We ran HISS on MnIr₃ [I4/mmm, no. 139] (uud state) (remark: doubtful) and found that its E − E(FM start) is -87.73 meV per Mn atom.